Calculated properties

r2SCAN+rVV10 gives Rb<sub>2</sub>CeSc<sub>2</sub>S<sub>6</sub> (space group C2/m, monoclinic) an rms vibrational amplitude of Sc in the a direction at 298 K of 0.087 Å, a Sc rms displacement from equilibrium along b, ⟨u_b²⟩^(1/2), at 298 K of 0.089 Å, a root-mean-square displacement of scandium along the c axis at 298 K of 0.109 Å, an rms vibrational amplitude of S in the a direction at 298 K of 0.097 Å, a S rms displacement from equilibrium along b, ⟨u_b²⟩^(1/2), at 298 K of 0.098 Å and a root-mean-square displacement of sulfur along the c axis at 298 K of 0.103 Å.
r2SCAN meta-GGA gives BaAuSeF (space group Cmme, orthorhombic) an rms vibrational amplitude of Ba in the a direction at 298 K of 0.101 Å, a Ba rms displacement from equilibrium along b, ⟨u_b²⟩^(1/2), at 298 K of 0.105 Å, a root-mean-square displacement of barium along the c axis at 298 K of 0.117 Å, an rms vibrational amplitude of Au in the a direction at 298 K of 0.165 Å, an Au rms displacement from equilibrium along b, ⟨u_b²⟩^(1/2), at 298 K of 0.138 Å and a root-mean-square displacement of gold along the c axis at 298 K of 0.122 Å.
r2SCAN meta-GGA predicts that ZrSn2 (space group Fddd) has an rms vibrational amplitude of Zr in the a direction at 298 K of 0.070 Å, a Zr rms displacement from equilibrium along b, ⟨u_b²⟩^(1/2), at 298 K of 0.077 Å, a root-mean-square displacement of zirconium along the c axis at 298 K of 0.068 Å, an rms vibrational amplitude of Sn in the a direction at 298 K of 0.081 Å, a Sn rms displacement from equilibrium along b, ⟨u_b²⟩^(1/2), at 298 K of 0.088 Å and a root-mean-square displacement of tin along the c axis at 298 K of 0.074 Å.
r2SCAN+rVV10 predicts that Na<sub>3</sub>Ca<sub>3</sub>AlSb<sub>4</sub> (space group P6<sub>3</sub>mc, hexagonal) has a root-mean-square displacement of sodium along the c axis at 298 K of 0.211 Å, a Na RMS displacement ⊥ c at 298 K of 0.160 Å, a root-mean-square displacement of calcium along the c axis at 298 K of 0.114 Å, a Ca RMS displacement ⊥ c at 298 K of 0.128 Å, a root-mean-square displacement of aluminum along the c axis at 298 K of 0.118 Å and an Al RMS displacement ⊥ c at 298 K of 0.103 Å.
r2SCAN meta-GGA gives CaSiP<sub>2</sub> (space group P4<sub>1</sub>2<sub>1</sub>2, tetragonal) a root-mean-square displacement of calcium along the c axis at 298 K of 0.101 Å, a Ca RMS displacement ⊥ c at 298 K of 0.112 Å, a root-mean-square displacement of silicon along the c axis at 298 K of 0.083 Å, a Si RMS displacement ⊥ c at 298 K of 0.083 Å, a root-mean-square displacement of phosphorus along the c axis at 298 K of 0.088 Å and a P RMS displacement ⊥ c at 298 K of 0.095 Å.